r²SCAN run on La6UO12 [R-3] (remark: doubtful: it includes the strain energy of another functional's geometry) finished: E_f = -3.81 eV per atom
r²SCAN run on Cr3Si [Pm-3n] finished: E_f = -0.16 eV per atom; vs experiment: formation enthalpy -138 kJ/mol (298 K)